First-principles data

Task: estimate the DFT-r2SCAN result for alpha-PbO2-type SnO2.
Answer: unit cell volume (Z = 4) 143.1 Å³

Q: What does DFT-r2SCAN give for hexagonal GaMnHf in #194?
A: The unit cell volume (Z = 2) is 101.0 Å³ and the volume per atom is 16.84 Å³.

Q: What does DFT-r2SCAN give for tetragonal AuLaH in #129?
A: The unit cell volume (6 atoms) is 116.4 Å³ and the volume per atom is 19.40 Å³.

Q: What does r2SCAN+D4 give for trigonal GaSiTe in #164?
A: The unit cell volume (6 atoms) is 160.3 Å³.

Q: What does DFT-r2SCAN give for monoclinic Sc2Se2S in #12?
A: The unit cell volume is 462.8 Å³ and the number of formula units Z is 4.

Q: What does rVV10 give for trigonal MnMg2I6 in #162?
A: The unit cell volume (9 atoms) is 308.2 Å³ and the volume per atom is 34.25 Å³.

Task: estimate the PET-OMat-S (machine-learned potential) result for ZnTe in F-43m.
Answer: unit cell volume 236.3 Å³ and number of formula units Z 4

Task: estimate the GFN1-xTB (tight binding) result for trigonal ordered Ge0.4375Si0.5625 in #156.
Answer: unit cell volume 368.5 Å³, number of atoms in the cell 16 and volume per atom 23.03 Å³

Task: estimate the DFT-PBEsol result for HfSnS4 in P-4m2.
Answer: unit cell volume (6 atoms) 124.9 Å³ and volume per atom 20.81 Å³

Q: What does DFT-HSE06 give for monoclinic GeO2 in #10?
A: The unit cell volume is 175.3 Å³ and the number of formula units Z is 6.

Task: estimate the DFT-r2SCAN result for rhombohedral TaNaN2 in #166.
Answer: unit cell volume (hexagonal axes) 143.9 Å³, number of formula units Z 3 and volume per atom 11.99 Å³

Task: estimate the rev-vdW-DF2 result for monoclinic Nb3Se5S in #8.
Answer: unit cell volume 394.9 Å³ and number of atoms in the cell 18